r2SCAN meta-GGA predicts that ordered AgGa₀.₅Al₀.₅Te₂ (space group #121) has a net spin moment of 0.00 Bohr magnetons per atom.
r²SCAN+U gives Cr₂PtO₆ (space group #58) a net spin moment of 0.44 Bohr magnetons per atom.
r²SCAN+rVV10 gives PdNi₂Nb (space group #139) a net spin moment of 0.00 Bohr magnetons per atom.
rMS-RPBEl predicts that Fe₂Bi₃ScO₉ (space group #12) has a net spin moment of 0.23 Bohr magnetons per atom.